DFT results

Task: estimate the r2SCAN+rVV10 result for non-crystalline Ga₂₆Sb₂₀Te₅₄ (remark: a learned potential made the glass).
Answer: density ρ 5.541 g cm⁻³, modulus of elasticity 27.288 GPa, average atomic coordination 3.040, mean bond length 2.736 Å and formation energy -0.178 eV per atom

Task: estimate the r2SCAN with HSE06 band edges result for a F substitutional on O in LiC₂O₂ (space group C2/m) (Wyckoff 4i, x = 0.19, y = 0, z = 0.13, growth conditions giving the defect its lowest formation energy).
Answer: defect formation energy ΔHD,q (q = +1, EF = EV) 1.10 eV, defect formation energy ΔHD,q (q = 0, EF = EV) 3.05 eV and defect formation energy ΔHD,q (q = -1, EF = EV) 5.38 eV

Q: What does r2SCAN+rVV10 give for Tl3YSb2Se6 (space group C2/m)?
A: The n(Tl 6s) per atom summed over filled states is 1.9, the occupied Tl 6s band centre relative to the VBM is -4.72 eV, the n(Tl 6p) per atom summed over filled states is 1.0, the n(Y 4d) per atom summed over filled states is 1.8, the n(Sb 5s) per atom summed over filled states is 1.9 and the occupied Sb 5s band centre relative to the VBM is -8.16 eV.

Q: What does DFT (r2SCAN) give for MnRhGe (space group P6̄2m)?
A: The ε2 at 0.5 eV excluding the intraband (Drude) term is 22, the ε2 at 0.75 eV excluding the intraband (Drude) term is 24, the ε2 at 1 eV excluding the intraband (Drude) term is 32, the ε2 at 1.25 eV excluding the intraband (Drude) term is 27, the ε2 at 1.5 eV excluding the intraband (Drude) term is 22 and the ε2 at 2 eV excluding the intraband (Drude) term is 17.

Q: What does DD-RSH-CAM give for an O monovacancy in BiTeO₄ (space group C2) (on the 4c site with fractional coordinates (0.1, 0.3, 0.36))?
A: The transition level ε(2+/0) measured from the VBM is 2.13 eV and the transition level ε(2+/0) measured down from the CBM is 2.34 eV.

Q: What does DFT (r2SCAN) give for Ba₃SrO₄ (space group Pm3̄m)?
A: The mean atomic volume is 20 Å^3/atom.

Task: estimate the DFT (r2SCAN) result for CaZn₂P₂ (space group P3̄m1) (calculated at 300 K).
Answer: cubic anharmonicity of the forces at classical thermal amplitudes as a percentage of the harmonic term 21, four-phonon scattering as a percentage of all scattering of heat-carrying phonons 7 and percentage of κ_lat carried by phonon coherences 2

Task: estimate the r2SCAN+rVV10 result for non-crystalline Zn₀.₅₄Mg₀.₂₇Al₀.₁₉O₁.₀₉₅ (remark: a learned potential made the glass).
Answer: site-averaged Al Born charge 2.61 e, site-averaged Mg Born charge 1.99 e, site-averaged O Born charge -1.93 e and site-averaged Zn Born charge 2.00 e

Task: estimate the DFT-PBEsol result for TiIr₂Ga (space group Fm3̄m) (keeping the MnIr₂Ga lattice) (remark: doubtful).
Answer: softest optical mode frequency at q = 0 (negative if unstable) 28.39 1/cm

Task: estimate the DFT (r2SCAN) result for NdB3O6 (space group C2/c) (at 300 K).
Answer: wavenumber below which modes carry 50% of the heat in a polycrystal with 100 nm grains 107 1/cm and wavenumber below which modes carry 90% of the heat in a polycrystal with 100 nm grains 639 1/cm

Q: What does r2SCAN+rVV10 give for CaLaY₂Bi₄ (space group P2/m)?
A: The reflection dip wavelength λ_dip is 480 nm and the dip reflectance is 31 %.

Task: estimate the DFT (r2SCAN) result for Ag₂Cu₂O₃ (space group I4₁/amd).
Answer: bulk modulus 126 GPa

Q: What does DFT-PBEsol give for SrZn₂InSi (space group I4mm)?
A: The softest optical mode frequency at q = 0 (negative if unstable) is 56.51 1/cm, the phonon-induced electrical resistivity parallel to the basal plane at 300 K is 13.56 μΩ·cm, the c-axis ρe-ph at 300 K is 39.61 μΩ·cm, the electron-phonon coupling constant λ is 0.290 and the conduction-electron mean free path at 300 K is 13.56 nm.

Q: What does r2SCAN+rVV10 give for Rb₂Tl₂Se₂S (space group C2/m)?
A: The E above hull is 59 meV/atom, the cohesive energy per atom is 2.92 eV per atom, the density ρ is 5.33 g cm⁻³ and the formation energy per atom including spin-orbit coupling is -0.782 eV per atom.

Q: What does r2SCAN+U give for SrCoO₃ (strontium cobaltite) (space group C2/c)?
A: The electron effective mass along a direction 14° from [001] is 9.8 m_0, the electron effective mass along [010] is 26 m_0 and the me* at 14° from the (100) plane normal is 29 m_0.

Q: What does hybrid DFT (HSE06) give for La₂Co₈AlGa (space group Immm)?
A: The calculated energy band gap is 0.0 eV.

Q: What does DFT-PBEsol give for MgGa₂Se₄ (magnesium gallium selenide) (space group Fd3̄m) (remark: doubtful)?
A: The hole effective mass mh* harmonically averaged over directions is 0.628 m_0.

Q: What does r2SCAN+rVV10 give for CePrH₂Cl₄ (space group P6̄m2)?
A: The n(Cl 3p) per atom summed over filled states is 5.4 and the occupied Cl 3p band centre relative to the VBM is -4.33 eV.

Q: What does DFT (r2SCAN) give for EuAgScS₃ (space group C2/m)?
A: The mean atomic volume is 21 Å^3/atom.

Q: What does DFT (r2SCAN) give for CeRhSe₃ (space group Pnma)?
A: The electron effective mass along [010] is 0.67 m_0, the electron effective mass along [001] is 0.89 m_0 and the a-axis electron effective mass is 2.0 m_0.

Q: What does hybrid DFT (HSE06) give for NaUSiO₅ (space group C2/c)?
A: The calculated smallest valence-to-conduction band separation at the same k-point is 3.97 eV.

Task: estimate the DFT (r2SCAN) result for Ti₂CrN (space group R3̄m) (keeping the Zr₂CrN lattice).
Answer: average nearest-neighbor distance 2.421 Å and mean distance d_avg of the 3 nearest atoms from the Ti site 2.153 Å

Task: estimate the rVV10 result for InBiCl₆ (space group P312).
Answer: mean atomic volume 29 Å^3/atom

Task: estimate the DFT (r2SCAN) result for Ca₆ZrO₈ (space group Fm3̄m) (calculated at 300 K).
Answer: cutoff frequency for 50% of the phonon heat transport 76 1/cm and cutoff frequency for 90% of the phonon heat transport 202 1/cm